Calculated properties

According to r2SCAN, Ce2CoGa9Ge2 [P4/nmm] has a cohesive energy E_c of 3.67 eV atom⁻¹, a density of states at the Fermi level of 0.53 per eV per atom, a Sommerfeld constant without mass enhancement of 17.4 mJ/(mol K²) and a ρ_calc of 7.03 g/cm^3.

In experiments on Cr2Al (I4/mmm), the density is 5.633 g/cm³ (X-ray). According to r2SCAN, Cr2Al [I4/mmm] has a cohesive energy E_c of 3.67 eV atom⁻¹, a density of states at the Fermi level of 0.09 per eV per atom, a Sommerfeld constant without mass enhancement of 0.66 mJ/(mol K²) and a ρ_calc of 5.42 g/cm^3.

At the r2SCAN level, Ca2ZnIn8 [P4/mmm] shows a cohesive energy E_c of 2.55 eV atom⁻¹, a density of states at the Fermi level of 0.42 per eV per atom, a Sommerfeld constant without mass enhancement of 10.9 mJ/(mol K²) and a ρ_calc of 6.37 g/cm^3.

At the r2SCAN+rVV10 level, PuSnOSe2 [P4/nmm] shows a cohesive energy E_c of 4.87 eV atom⁻¹, a density of states at the Fermi level of 0.51 per eV per atom, a Sommerfeld constant without mass enhancement of 6.00 mJ/(mol K²), a ρ_calc of 8.12 g/cm^3 and a formation energy per atom including spin-orbit coupling of -1.788 eV atom⁻¹.

According to r2SCAN, Nb4VMn5 [P4/mmm] has a cohesive energy E_c of 4.66 eV atom⁻¹, a density of states at the Fermi level of 0.58 per eV per atom, a Sommerfeld constant without mass enhancement of 13.8 mJ/(mol K²) and a ρ_calc of 8.08 g/cm^3.

At the r2SCAN level, InGa [C2/m] shows a cohesive energy E_c of 2.56 eV atom⁻¹, a density of states at the Fermi level of 0.40 per eV per atom, a Sommerfeld constant without mass enhancement of 1.88 mJ/(mol K²) and a ρ_calc of 6.77 g/cm^3.

According to r2SCAN, In12Ga6Ge [R-3] has a cohesive energy E_c of 2.51 eV atom⁻¹, a density of states at the Fermi level of 0.40 per eV per atom, a Sommerfeld constant without mass enhancement of 17.7 mJ/(mol K²) and a ρ_calc of 6.62 g/cm^3.

According to r2SCAN, As3P [Pmm2] has a cohesive energy E_c of 2.92 eV atom⁻¹, a density of states at the Fermi level of 0.06 per eV per atom, a Sommerfeld constant without mass enhancement of 0.60 mJ/(mol K²) and a ρ_calc of 5.09 g/cm^3.

According to r2SCAN, Cr4InGaC2 [P-6m2] has a cohesive energy E_c of 4.35 eV atom⁻¹, a density of states at the Fermi level of 0.43 per eV per atom, a Sommerfeld constant without mass enhancement of 8.08 mJ/(mol K²) and a ρ_calc of 6.82 g/cm^3.

At the r2SCAN level, CoIn4 [Im-3m] shows a cohesive energy E_c of 2.86 eV atom⁻¹, a density of states at the Fermi level of 0.48 per eV per atom, a Sommerfeld constant without mass enhancement of 5.60 mJ/(mol K²) and a ρ_calc of 7.50 g/cm^3.

At the r2SCAN level, TiCoZn2 [P21/m] shows a cohesive energy E_c of 3.29 eV atom⁻¹, a density of states at the Fermi level of 0.54 per eV per atom, a Sommerfeld constant without mass enhancement of 5.12 mJ/(mol K²) and a ρ_calc of 7.31 g/cm^3.

According to r2SCAN, Cr4RhIr3 [Pmma] has a cohesive energy E_c of 5.30 eV atom⁻¹, a density of states at the Fermi level of 0.76 per eV per atom, a Sommerfeld constant without mass enhancement of 14.32 mJ/(mol K²), a ρ_calc of 13.54 g/cm^3 and a formation energy per atom including spin-orbit coupling of -0.208 eV atom⁻¹.

According to r2SCAN, CeCuGe2 [Cmcm] has a cohesive energy E_c of 4.53 eV atom⁻¹, a density of states at the Fermi level of 0.42 per eV per atom, a Sommerfeld constant without mass enhancement of 3.92 mJ/(mol K²) and a ρ_calc of 7.40 g/cm^3.

According to r2SCAN, In5Ga6 [C2/m] has a cohesive energy E_c of 2.57 eV atom⁻¹, a density of states at the Fermi level of 0.40 per eV per atom, a Sommerfeld constant without mass enhancement of 10.3 mJ/(mol K²) and a ρ_calc of 6.78 g/cm^3.

According to r2SCAN, Hf6Cr5Si7 [Pnma] has a cohesive energy E_c of 5.50 eV atom⁻¹, a density of states at the Fermi level of 0.51 per eV per atom, a Sommerfeld constant without mass enhancement of 21.8 mJ/(mol K²), a ρ_calc of 9.13 g/cm^3 and a formation energy per atom including spin-orbit coupling of -0.601 eV atom⁻¹.

According to r2SCAN, Mg2In9Sn [P4/mmm] has a cohesive energy E_c of 2.38 eV atom⁻¹, a density of states at the Fermi level of 0.37 per eV per atom, a Sommerfeld constant without mass enhancement of 10.6 mJ/(mol K²), a ρ_calc of 6.62 g/cm^3 and a formation energy per atom including spin-orbit coupling of -0.021 eV atom⁻¹.